First-principles data

Zr2VAg (P4/mmm) by r2SCAN → colour parameter L* 77, a* 3, CIE b* 1, CIELAB chroma 3
BiAlO3(001) (Pcca), slab thickness = 9.8 Å by LDA → surface ionisation energy 5.56 eV